First-principles data

When Zr3N4 (space group R-3m) is calculated with LAK (remark: doubtful: it includes the strain energy of another functional's geometry), the E − E(I4̄3d) is -45.27 meV per atom.